Calculated properties

PET-OMat-S (machine-learned potential) gives InGaAlAs$_{3}$ [No. 156] a unit-cell volume of 153.6 Å³, a number of formula units Z of 1 and a volume per atom of 25.60 Å³.

r2SCAN+rVV10 gives Hf3TaN [Pm-3m] a unit cell volume (Z = 1) of 86.55 Å³.

HISS gives ScAlSi2 [P-3m1] a unit-cell volume of 140.9 Å³ and a number of atoms in the cell of 8.

DFT-r2SCAN predicts that YV2Al4 [I4/mmm] has a cell volume (Z = 2) of 239.8 Å³ and a volume per atom of 17.13 Å³.

DFT-r2SCAN predicts that BaPtGe [No. 198] has a cell volume (Z = 4) of 313.2 Å³ and a volume per atom of 26.10 Å³.

SevenNet-0 (machine-learned potential) gives LaZrPd$_{2}$Sb$_{2}$ [No. 164] a unit cell volume of 139.4 Å³ and a number of formula units Z of 1.

DFT-PBEsol gives Ti10PbSi [C2/m] (remark: doubtful: it relaxed to a cell whose proportions differ from the given one's by over 8%) a volume of the unit cell of 399.3 Å³ and a number of atoms in the cell of 24.

PET-OMat-S (machine-learned potential) predicts that MnPd$_{7}$ [No. 65] has a unit-cell volume (Z = 2) of 242.5 Å³ and a volume per atom of 15.16 Å³.